First-principles data

Q: What does r2SCAN+U give for monoclinic Li₄MnO₆Si (C2)?
A: The electron mass (along b) is 10 m_e and the electron mass (along a) is 11 m_e.

Task: estimate the r2SCAN with HSE06 band edges result for As substituting for Se in tetragonal PdSe (P4₂/mbc) (site 16i at 0.11 0.82 0.22, in the growth that favours it most).
Answer: formation energy with Fermi level at valence band top (charge +1) 0.35 eV and formation energy with Fermi level at valence band top (charge -1) 1.41 eV

Task: estimate the DFT (r2SCAN) result for cubic O₆Ra₂SbTl (Fm-3m).
Answer: volume 15 Å³/atom

Q: What does r2SCAN+U and HSE06 give for rhombohedral Ca₃FeO₆Rh (R-3c)?
A: The highest polar longitudinal frequency is 685 cm-1.